| formula | space group | theory | wire-grid polarizer extinction ratio at 193 nm [dB] | 193 nm transmittance as a wire-grid polarizer [%] |
|---|---|---|---|---|
| monoclinic Sc5O (scandium oxide) | C2/c | Meep, on r2SCAN | 11.9 | 24 |